## orthorhombic intermetallic Y3Rh3Ga8 (space group Immm)
r2SCAN meta-GGA results
ωp: 3.1 eV
root mean square electron velocity on the Fermi surface: 0.35 ×10⁶ m/s
density of states at the Fermi level for both spins: 0.54 per eV per atom
total e–ph coupling constant: 0.56
transport electron-phonon coupling constant: 0.54
energy below which phonons contribute 50% of the transport coupling constant λtr: 14 meV

## tetragonal LaCrAsO (space group P4/nmm)
DFT (PBEsol) results
spin-resolved plasma frequency ωp (each spin): 1.8 eV
DOS at EF per spin channel: 0.24 per eV per atom
electron–phonon coupling constant λ for each spin channel: 0.53
transport EPC parameter in each spin channel: 0.52

## CrB-type nickel monoboride
r2SCAN meta-GGA results
ωp: 5.1 eV
root mean square electron velocity on the Fermi surface: 0.55 ×10⁶ m/s
ħω_ln: 32 meV
Allen–Dynes root-mean-square phonon frequency ω2: 45 meV
electron-phonon coupling constant λ times mean square phonon energy: 460 meV²
energy below which phonons contribute 50% of the EPC constant λ: 29 meV

## damiaoite (PtIn2)
r2SCAN meta-GGA results
ωp: 8.0 eV
root mean square electron velocity on the Fermi surface: 1.20 ×10⁶ m/s
ħω_ln: 10 meV
Allen–Dynes root-mean-square phonon frequency ω2: 13 meV
electron-phonon coupling constant λ times mean square phonon energy: 55 meV²
energy below which phonons contribute 50% of the EPC constant λ: 12 meV

## hexagonal magnesium rhodium platinum silicide (Mg4RhPtSi2) (space group P-6m2)
PBEsol + spin-orbit coupling results
ωp: 4.8 eV
root mean square electron velocity on the Fermi surface: 0.91 ×10⁶ m/s
ħω_ln: 21 meV
Allen–Dynes root-mean-square phonon frequency ω2: 28 meV
electron-phonon coupling constant λ times mean square phonon energy: 130 meV²
energy below which phonons contribute 50% of the EPC constant λ: 21 meV

## Ni3Si (space group Pm-3m)
r2SCAN meta-GGA results
ωp: 2.0 eV
root mean square electron velocity on the Fermi surface: 0.16 ×10⁶ m/s
density of states at the Fermi level for both spins: 0.59 per eV per atom
total e–ph coupling constant: 0.13
transport electron-phonon coupling constant: 0.15
energy below which phonons contribute 50% of the transport coupling constant λtr: 19 meV